First-principles data

Task: estimate the PET-MAD-S 1.6+D3(BJ) (machine-learned potential) result for Sc5GaN6 (C2/m).
Answer: cell volume (Z = 2) 260.8 Å³

Task: estimate the MACE-MPA-0 (machine-learned potential) result for HfSn3O8 (P2).
Answer: volume of the unit cell 148.2 Å³ and number of atoms in the cell 12

Task: estimate the DFT (r2SCAN) result for KCuFe2O4 (P21).
Answer: unit cell volume (Z = 2) 247.4 Å³

Task: estimate the DFT (PBEsol) result for Cu2ZnSnSe4 (I-42m).
Answer: cell volume (Z = 2) 363.5 Å³

Task: estimate the DFT (r2SCAN) result for Ce2Cu2As3O (P4/nmm).
Answer: conventional cell volume (16 atoms) 289.4 Å³

Q: What does DFT (LDA) give for ScPd (Cmmm)?
A: The unit cell volume (4 atoms) is 67.38 Å³ and the volume per atom is 16.84 Å³.

Q: What does DFT (PBEsol) give for RbLiCuAs (P21/m)?
A: The unit-cell volume (Z = 2) is 200.9 Å³.

Task: estimate the r2SCAN+D3(BJ) result for Ga7AlSe5S3 (P3m1).
Answer: volume of the conventional unit cell 374.0 Å³ and number of formula units Z 1

Task: estimate the DFT (r2SCAN) result for RuIr3 (Pm-3m).
Answer: volume of the conventional unit cell (4 atoms) 56.06 Å³

Q: What does BLYP+D3(BJ) give for ordered CdS0.25Se0.75 (Pmm2)?
A: The cell volume V is 219.1 Å³, the number of atoms in the cell is 8 and the volume per atom is 27.39 Å³.

Task: estimate the DFT (r2SCAN) result for Eu2IrPt3 (R-3m).
Answer: cell volume V (hexagonal axes, Z = 3) 343.0 Å³

Task: estimate the DFT (r2SCAN) result for Sc2TaNbSi4O16 (P-4m2).
Answer: unit cell volume (24 atoms) 248.9 Å³

Task: estimate the PET-OMat-S (machine-learned potential) result for Ta4CoRu7Al4 (P-43m).
Answer: volume of the conventional unit cell (Z = 1) 233.8 Å³ and volume per atom 14.61 Å³

Q: What does DFT (r2SCAN) give for HgTh2N2 (I4/mmm)?
A: The conventional cell volume is 217.1 Å³, the number of formula units Z is 2 and the volume per atom is 21.71 Å³.

Q: What does r2SCAN+U+rVV10 give for Cr4O5F2 (P-1)?
A: The unit cell volume (Z = 2) is 228.4 Å³.

Q: What does DFT (r2SCAN) give for Rb2MgFeH6 (P-3m1)?
A: The unit cell volume is 149.0 Å³ and the number of formula units Z is 1.